Simulation summary

Task: estimate the r²SCAN result for Hf1 Rh4 Zr3 (P4/mmm).
Answer: energy above the convex hull 88 meV/atom, cohesive energy E_c 6.47 eV/atom, DOS(E_F) 0.94 per eV per atom, unenhanced Sommerfeld coefficient γ 17.76 mJ/(mol K²), density ρ 10.22 g/cc and ΔE_f with SOC -0.819 eV/atom

Q: What does r²SCAN give for Ag3 Ba6 O1 (Cmc21)?
A: The energy above the convex hull is 43 meV/atom, the cohesive energy E_c is 3.04 eV/atom, the DOS(E_F) is 0.85 per eV per atom, the unenhanced Sommerfeld coefficient γ is 20.0 mJ/(mol K²) and the density ρ is 4.60 g/cc.

Task: estimate the r²SCAN result for As1 Pd2 Sn1 (P21/c).
Answer: energy above the convex hull 47 meV/atom, cohesive energy E_c 3.99 eV/atom, DOS(E_F) 0.39 per eV per atom, unenhanced Sommerfeld coefficient γ 3.72 mJ/(mol K²), density ρ 9.17 g/cc and ΔE_f with SOC -0.403 eV/atom

Q: What does r²SCAN give for Ca2 Rh1 (Fm-3m)?
A: The energy above the convex hull is 118 meV/atom, the cohesive energy E_c is 3.43 eV/atom, the DOS(E_F) is 0.85 per eV per atom, the unenhanced Sommerfeld coefficient γ is 6.00 mJ/(mol K²) and the density ρ is 3.74 g/cc.